DFT results

Formula, Symmetry, Theory, Result
TiW2O7, "Pnna, #52", r2SCAN+U+rVV10, conventional cell volume 446.8 Å³; number of formula units Z 4
Sr2Ca3V3O13, "P6_3/m, #176", r2SCAN+U, conventional cell volume 600.2 Å³; number of atoms in the cell 42
La5Si5I3, C2/m, PBEsol, conventional cell volume (Z = 4) 1468 Å³
W2Mo, "Cmmm, #65", PBEsol, conventional cell volume 186.8 Å³; number of formula units Z 4
BaCd2Bi2, Pnma, r2SCAN, conventional cell volume (Z = 4) 676.2 Å³
zinc phosphide, "R-3c, #167", PBEsol, conventional cell volume (hexagonal axes) 492.1 Å³; number of atoms in the cell 30
cesium tellurate, "P-3m1, #164", PBE, conventional cell volume (Z = 2) 364.4 Å³
SiGe, "P3m1, #156", PBE, conventional cell volume 132.6 Å³; number of atoms in the cell 6
CsVWO6, P21/m, r2SCAN, conventional cell volume (18 atoms) 283.9 Å³
Ti3Ni2Zn3, "P-62m, #189", HSE06, conventional cell volume 115.1 Å³; number of atoms in the cell 8
SrCa2Bi2, "P-3m1, #164", PET-OMat-S+D3(BJ) (machine-learned potential), conventional cell volume 184.3 Å³; number of formula units Z 1
TmHg2Zn, "Fm-3m, #225", PBEsol, conventional cell volume 322.2 Å³; number of atoms in the cell 16
Ag2HgSbTe4, I-42m, BEEF-vdW, conventional cell volume 591.2 Å³; number of atoms in the cell 16
K2CaZnSTe2, Cm, PET-OMat-S (machine-learned potential), conventional cell volume 483.7 Å³; number of formula units Z 2
SrIr3In2, "P6/mmm, #191", PBEsol, conventional cell volume 118.9 Å³; number of atoms in the cell 6
BaIr4Ge6, "I-42m, #121", r2SCAN, conventional cell volume (22 atoms) 409.2 Å³; volume per atom 18.60 Å³
YCoCdZn3, R3m, r2SCAN, conventional cell volume (hexagonal axes) 292.0 Å³; number of formula units Z 3
Zn6SSe2Te3, "Pmm2, #25", PBEsol, conventional cell volume 293.9 Å³; number of formula units Z 1; volume per atom 24.49 Å³
HfZrC2, "P4/mmm, #123", PBEsol, conventional cell volume 49.89 Å³; number of atoms in the cell 4
InGaSb2, "F-43m, #216", SevenNet-0 (machine-learned potential), conventional cell volume 2130 Å³; number of formula units Z 16
ZrIBr, "Cm, #8", PET-OMat-S+D3(BJ) (machine-learned potential), conventional cell volume (12 atoms) 343.1 Å³
SiC, P3m1, MS-B86bl, conventional cell volume 104.8 Å³; number of formula units Z 5
Cs2Ni3CoF12, C2/m, r2SCAN+U, conventional cell volume 533.2 Å³; number of atoms in the cell 36
Rh3Sn, "Pm-3m, #221", LDA, conventional cell volume (4 atoms) 58.77 Å³; volume per atom 14.69 Å³